Within r2SCAN, FeOTe in Cmmm is found to have a formation energy from the elements of -0.8 eV per atom. Within PBEsol, IrPt4 in I4/m (-2% uniaxial strain along [110]) (remark: without LO-TO splitting) is found to have a highest-frequency Γ mode without LO–TO splitting of 188 cm^-1. NiGeO2 in P1 was studied in PET-OMat-S (machine-learned potential), where its lowest optical-branch frequency at the BZ center (negative for an imaginary mode) equals 123.1 cm^-1. Within r2SCAN, Pb2P3O10 in Cm is found to have an interband ε2 at 3 eV of 0.69 and an interband ε2 at 5 eV of 0.09. Within HSE06, the (010) surface of Au3SnP7 in P21/m (ending in AuSnP over Au, from the bulk band edges) is found to have a surface EA of 4.0 eV. Sr2MnO3S in P4/nmm was studied in HSE06, where its theoretical bandgap equals 0.0 eV. Positive charge carriers (holes) in K2PdF4 in C2/m was studied in r2SCAN with spin–orbit coupling (remark: The holes are so heavy that they may hop rather than move in bands, which the calculation assumes), where its S (300 K, doping 1e+18 cm⁻³) equals 816 μV/K, its S (300 K, doping 1e+19 cm⁻³) equals 618 μV/K, its S (300 K, doping 1e+20 cm⁻³) equals 419 μV/K and its S (300 K, doping 1e+21 cm⁻³) equals 222 μV/K. Within AM05, Be4FeSi in F-43m is found to have a B0 of 183 GPa. Within HSE06, H_i-Mg_Hf in ordered Hf0.5Zr0.5O2 in Pc (ordered mixed crystal) is found to have an association energy (energy cost of separating the pair) for Fermi energy at mid-gap of 0.79 eV and an association energy (energy cost of separating the pair) for Fermi energy at the conduction band edge of -0.05 eV. Na9LuSi4S12 in C2 was studied in r2SCAN shifted to the HSE06 gap, where its absorption threshold for vertical transitions at α = 1 μm⁻¹ equals 4.10 eV, its theoretical blueshift of the absorption onset from the bandgap equals 0.28 eV, its absorption threshold for vertical transitions at α = 10 μm⁻¹ equals 4.85 eV, its absorption coefficient at 589 nm from direct transitions equals 0.00 per μm and its ideal solar cell efficiency for a 0.5 μm thick absorber with direct absorption only equals 0.0 %. SrPd4In2Al in R-3m was studied in r2SCAN, where its formation energy from the elements equals -0.7 eV per atom. Na2AuH5 in I4mm was studied in r2SCAN, where its conduction-band effective mass parallel to the ab plane equals 0.54 mₑ and its electron effective mass along [001] equals 0.36 mₑ. Within HSE06, a Cd_i center in CsCdP3O9 in Pnma (remark: further charges may be stable) is found to have a (+2/+1) double donor level above the valence band of 2.92 eV, a (+2/+1) double donor level below the conduction band of 3.50 eV, a (+1/0) donor level above the valence band of 3.39 eV and a (+1/0) donor level below the conduction band of 3.03 eV. The (001) facet of ordered Cd0.25Zn0.75Se in P-4m2 (terminated by a half-occupied layer of Zn over Se, Zn, Se and Cd) was studied in r2SCAN+rVV10, where its perpendicular relaxation of the outermost zinc atoms away from the slab's central plane equals -1.20 angstrom. MnPt2 in I41/amd was studied in r2SCAN, where its volume equals 15 Å^3/atom. half-Heusler LiAuSb was studied in r2SCAN, where its n(Au 5d) per atom summed over filled states equals 9.7, its centre of gravity of the occupied Au 5d states with respect to the Fermi energy equals -4.50 eV, its n(Sb 5s) per atom summed over filled states equals 1.7, its centre of gravity of the occupied Sb 5s states with respect to the Fermi energy equals -9.54 eV, its n(Sb 5p) per atom summed over filled states equals 4.0 and its centre of gravity of the occupied Sb 5p states with respect to the Fermi energy equals -2.86 eV.